- Y5Ti3N8 (I4/mmm), C2/m order with 58% unlike pairs: SevenNet-0 (machine-learned potential) energy of formation -1.56 eV/atom